First-principles data

Task: estimate the revPBE result for InTe in Fm-3m.
Answer: zone-centre transverse optical phonon frequency 70.8 cm^-1